{"compound": "Y2CaF8", "space_group": "Cm, monoclinic", "method": "r2SCAN", "nearest neighbours (Y–F) [Å]": 2.25, "nearest neighbours (Ca–F) [Å]": 2.35}
{"compound": "PbS", "space_group": "Cmcm", "system": "electrons", "method": "r2SCAN + SOC", "remark": "The undoped crystal's own electrons and holes change the coefficient by 10 μV/K or more up to 10¹⁸ per cm³ at 900 K, and the second set's often at heavier doping and lower temperature too. Those values hang on the gap, and on giving electrons and holes the same relaxation time. r2SCAN usually makes a gap too narrow. HSE06 gives these bands a gap of 1.29 eV", "highest power factor over relaxation time (300 K) [×10¹⁰ W/(m K² s)]": 26, "highest power factor over relaxation time (600 K) [×10¹⁰ W/(m K² s)]": 66, "highest power factor over relaxation time (900 K) [×10¹⁰ W/(m K² s)]": 100}
{"compound": "IrFe", "space_group": "C2/m, monoclinic", "method": "r2SCAN", "remark": "metallic, and in good metals electrons carry most of the heat", "bulk over shear modulus": 2.24, "longitudinal sound speed [km/s]": 4.99, "transverse sound speed [km/s]": 2.64, "mean sound speed [km/s]": 2.95, "Debye temperature [K]": 371, "minimum lattice thermal conductivity [W/(m K)]": 1.0}
{"compound": "Cr2GaInO6", "space_group": "R3, rhombohedral", "method": "r2SCAN+U", "electrons per atom (filled shells, In 5s)": 0.5, "band centre from the valence band top (filled shells, In 5s) [eV]": -5.65, "electrons per atom (filled shells, In 5p)": 0.7, "band centre from the valence band top (filled shells, In 5p) [eV]": -4.23, "electrons per atom (filled shells, Ga 4s)": 0.5, "band centre from the valence band top (filled shells, Ga 4s) [eV]": -6.26}
{"compound": "(NH4)2C2O4·H2O", "space_group": "P21212", "method": "r2SCAN+rVV10", "vibrational free energy (50 K) [meV/atom]": 223, "vibrational free energy (100 K) [meV/atom]": 222, "vibrational free energy (200 K) [meV/atom]": 216, "vibrational free energy (298 K) [meV/atom]": 207, "vibrational free energy (600 K) [meV/atom]": 158, "vibrational free energy (1000 K) [meV/atom]": 57}
{"compound": "TaWZrS6", "space_group": "Cm", "method": "r2SCAN+D3(BJ)", "volume [Å³/atom]": 19.8}
{"compound": "VAlGa2O6", "space_group": "C2/c, monoclinic", "method": "r2SCAN+U and HSE06", "static dielectric constant": 9.9}
{"compound": "AlCuNiHf", "space_group": "F-43m, cubic", "method": "r2SCAN", "calculated band gap with spin-orbit coupling [eV]": 0.00}
{"compound": "ZrIn2F6", "space_group": "C2/m, monoclinic", "system": "-1% uniaxial strain along [100]", "method": "r2SCAN", "lowest optical phonon at the zone centre (negative if imaginary) [cm⁻¹]": 20.99, "long-wavelength refractive index (mean over directions)": 1.787}
{"compound": "hexagonal GOS", "space_group": "P-3m1, trigonal", "method": "r2SCAN shifted to the HSE06 gap", "refractive index at long wavelengths": 2.19, "electronic permittivity": 4.78, "refractive index at 589 nm": 2.24, "birefringence at long wavelengths": 0.007, "birefringence at 589 nm": 0.007, "Abbe number": 29, "observed": "refractive index = 2.2"}
{"compound": "C2N2O6S2", "space_group": "C2/c, monoclinic", "system": "at 6 GPa", "method": "r2SCAN+D3(BJ)", "volume [Å³/atom]": 10.5}
{"compound": "Ca2NiIr", "space_group": "R3m", "method": "r2SCAN + SOC", "magnetic anisotropy constant [MJ/m³]": -1.16, "magnetic anisotropy energy [meV per magnetic atom]": -0.38}
{"compound": "RbCdClF2", "space_group": "P4mm", "method": "r2SCAN shifted to the HSE06 gap", "onset of direct absorption at 1 per μm [eV]": 5.09, "calculated onset above band gap [eV]": 0.08, "onset of direct absorption at 10 per μm [eV]": 6.32, "direct absorption at 589 nm [per μm]": 0.00, "efficiency of an ideal solar cell 0.5 μm thick by direct absorption [%]": 0.0}
{"compound": "S_Si substitutional impurity at the PtSi(110)∥Si(111) interface", "system": "1.3×10¹⁴ per cm²", "method": "HSE06", "remark": "another sort of site lies lower; an idealized interface; the same calculation in r2SCAN failed its lab check", "energy relative to the main interface site (in place of Si, in the interior of Si) [eV]": 2.22, "energy relative to the main interface site (in place of Si, in the third atomic layer of Si) [eV]": 1.97, "energy relative to the main interface site (as an interstitial, in the interface) [eV]": -0.44, "energy relative to the main interface site (in place of Si, in the first atomic layer of PtSi) [eV]": 0.00, "energy relative to the main interface site (in place of Si, in the interior of PtSi) [eV]": 2.70}
{"compound": "Sc6TiIn5", "space_group": "Cmmm", "method": "r2SCAN", "magnetisation [T]": 0.16, "spin polarisation at Fermi level [%]": -17}
{"compound": "descloizite (lead zinc vanadate hydroxide)", "method": "r2SCAN", "elastic constant (C11) [GPa]": 122, "elastic constant (C12) [GPa]": 57.5, "elastic constant (C13) [GPa]": 54.3, "elastic constant (C22) [GPa]": 143, "elastic constant (C23) [GPa]": 60.8, "elastic constant (C33) [GPa]": 181}